Calculated properties

Q: What does DFT-r2SCAN give for bcc Ta?
A: The volume of the unit cell (2 atoms) is 36.33 Å³.

Q: What does MS2 give for Nb4C2SnS [P-6m2]?
A: The unit-cell volume (Z = 1) is 118.7 Å³.

Q: What does r²SCAN+rVV10 give for RbNi2P2 [C2/m]?
A: The conventional cell volume is 195.5 Å³ and the number of atoms in the cell is 10.

Task: estimate the DFT-HSE06 result for CuV2O6 [C2/c].
Answer: unit-cell volume (36 atoms) 464.4 Å³

Q: What does DFT-r2SCAN give for Hf5Ge3B [P63/mcm]?
A: The cell volume V (Z = 2) is 310.3 Å³.

Task: estimate the r²SCANh result for Lu15ScO16Se8 [Cm].
Answer: volume of the unit cell 1286 Å³ and number of formula units Z 2

Q: What does PET-OMAD-S (machine-learned potential) give for GaAlPSb [I-4m2]?
A: The unit-cell volume is 775.3 Å³, the number of formula units Z is 8 and the volume per atom is 24.23 Å³.

Q: What does DFT-PBE give for CoAg [Cmmm]?
A: The unit cell volume is 59.00 Å³, the number of atoms in the cell is 4 and the volume per atom is 14.75 Å³.

Q: What does DFT-r2SCAN give for Ti3VSi8 [Amm2]?
A: The volume of the unit cell is 332.1 Å³ and the number of atoms in the cell is 24.

Task: estimate the PET-MAD-S 1.6 (machine-learned potential) result for CsCl-type AlCo.
Answer: unit-cell volume (2 atoms) 22.44 Å³

Task: estimate the DFT-r2SCAN result for Au2BiSb3 [R-3].
Answer: volume of the conventional unit cell (hexagonal axes, 36 atoms) 941.0 Å³

Q: What does SevenNet-l3i5 (machine-learned potential) give for GaTaCGe [R3m]?
A: The volume of the unit cell (hexagonal axes, 12 atoms) is 206.7 Å³.

Q: What does DFT-PBE give for PbSi2CGe2 [P3m1]?
A: The cell volume V (6 atoms) is 113.6 Å³.

Q: What does DFT-r2SCAN give for W2FePd [P-1]?
A: The unit-cell volume is 1187 Å³, the number of formula units Z is 20 and the volume per atom is 14.84 Å³.

Q: What does DFT-PBEsol give for Hf2Au2In [P42/mnm]?
A: The unit cell volume (20 atoms) is 389.9 Å³.

Q: What does SevenNet-l3i5 (machine-learned potential) give for Ag2In [P63/mmc]?
A: The cell volume is 119.5 Å³ and the number of formula units Z is 2.